- MnV2Se4 [C2/m]: r²SCAN bulk-to-shear modulus ratio 1.68, longitudinal elastic wave velocity (v_l) 4.58 km/s, transverse speed of sound 2.64 km/s, average speed of sound 2.93 km/s, Θ_D 321 K, κ_min 0.74 W/(m K)
- MgFeIr4Ga2 [P4/mmm]: r²SCAN (remark: metallic, and in good metals electrons carry most of the heat) bulk-to-shear modulus ratio 2.04, longitudinal elastic wave velocity (v_l) 5.07 km/s, transverse speed of sound 2.76 km/s, average speed of sound 3.08 km/s, Θ_D 382 K, κ_min 1.0 W/(m K)
- Ag7Zn [Fm-3m, cubic]: r²SCAN (remark: metallic, and in good metals electrons carry most of the heat) bulk-to-shear modulus ratio 3.84, longitudinal elastic wave velocity (v_l) 3.73 km/s, transverse speed of sound 1.64 km/s, average speed of sound 1.85 km/s, Θ_D 215 K, κ_min 0.59 W/(m K)
- CaRhPdSn [F-43m, cubic]: r²SCAN (remark: metallic, and in good metals electrons carry most of the heat) bulk-to-shear modulus ratio 5.28, longitudinal elastic wave velocity (v_l) 4.10 km/s, transverse speed of sound 1.59 km/s, average speed of sound 1.81 km/s, Θ_D 204 K, κ_min 0.59 W/(m K)
- Sc4Pt5In [P4/mmm, tetragonal]: r²SCAN (remark: metallic, and in good metals electrons carry most of the heat) bulk-to-shear modulus ratio 3.52, longitudinal elastic wave velocity (v_l) 4.15 km/s, transverse speed of sound 1.88 km/s, average speed of sound 2.12 km/s, Θ_D 243 K, κ_min 0.65 W/(m K)
- CdZrF6 [Fm-3m, cubic]: r²SCAN bulk-to-shear modulus ratio 3.18, longitudinal elastic wave velocity (v_l) 5.52 km/s, transverse speed of sound 2.60 km/s, average speed of sound 2.92 km/s, Θ_D 326 K, κ_min 0.84 W/(m K)
- Ti4Ir2In5 [P2/m, monoclinic]: r²SCAN (remark: metallic, and in good metals electrons carry most of the heat) bulk-to-shear modulus ratio 1.80, longitudinal elastic wave velocity (v_l) 4.64 km/s, transverse speed of sound 2.62 km/s, average speed of sound 2.92 km/s, Θ_D 326 K, κ_min 0.78 W/(m K)
- C3H3NOS2 [P21/c]: r²SCAN+rVV10 bulk-to-shear modulus ratio 1.97, longitudinal elastic wave velocity (v_l) 3.62 km/s, transverse speed of sound 1.99 km/s, average speed of sound 2.22 km/s, Θ_D 282 K, κ_min 0.77 W/(m K)
- BaZnBiAs [I4/mmm, tetragonal]: r²SCAN+rVV10 (remark: metallic, and in good metals electrons carry most of the heat) bulk-to-shear modulus ratio 1.62, longitudinal elastic wave velocity (v_l) 3.44 km/s, transverse speed of sound 2.00 km/s, average speed of sound 2.22 km/s, Θ_D 217 K, κ_min 0.45 W/(m K)
- CrTeSe4 [P2/m, monoclinic]: r²SCAN+rVV10 (remark: metallic, and in good metals electrons carry most of the heat) bulk-to-shear modulus ratio 1.69, longitudinal elastic wave velocity (v_l) 3.33 km/s, transverse speed of sound 1.92 km/s, average speed of sound 2.13 km/s, Θ_D 220 K, κ_min 0.48 W/(m K)
- Tb2CoGa8 [P4/mmm]: r²SCAN (remark: metallic, and in good metals electrons carry most of the heat) bulk-to-shear modulus ratio 1.56, longitudinal elastic wave velocity (v_l) 4.50 km/s, transverse speed of sound 2.65 km/s, average speed of sound 2.93 km/s, Θ_D 335 K, κ_min 0.80 W/(m K)
- SrZn2N2 [P-3m1, trigonal]: r²SCAN bulk-to-shear modulus ratio 1.47, longitudinal elastic wave velocity (v_l) 6.18 km/s, transverse speed of sound 3.69 km/s, average speed of sound 4.09 km/s, Θ_D 512 K, κ_min 1.3 W/(m K)
- Cs5AsP4S12 [P42/m, tetragonal]: r²SCAN+rVV10 bulk-to-shear modulus ratio 1.71, longitudinal elastic wave velocity (v_l) 2.80 km/s, transverse speed of sound 1.61 km/s, average speed of sound 1.78 km/s, Θ_D 172 K, κ_min 0.35 W/(m K)
- Y6Se5S [C2/m, monoclinic]: r²SCAN (remark: metallic, and in good metals electrons carry most of the heat) bulk-to-shear modulus ratio 1.91, longitudinal elastic wave velocity (v_l) 4.91 km/s, transverse speed of sound 2.73 km/s, average speed of sound 3.04 km/s, Θ_D 316 K, κ_min 0.70 W/(m K)
- Sr2Rh5Ga4 [Fmmm]: r²SCAN (remark: metallic, and in good metals electrons carry most of the heat) bulk-to-shear modulus ratio 2.38, longitudinal elastic wave velocity (v_l) 4.62 km/s, transverse speed of sound 2.39 km/s, average speed of sound 2.68 km/s, Θ_D 299 K, κ_min 0.74 W/(m K)
- ErFe2B2 [I4/mmm, tetragonal]: r²SCAN (remark: metallic, and in good metals electrons carry most of the heat) bulk-to-shear modulus ratio 1.70, longitudinal elastic wave velocity (v_l) 5.89 km/s, transverse speed of sound 3.38 km/s, average speed of sound 3.76 km/s, Θ_D 498 K, κ_min 1.4 W/(m K)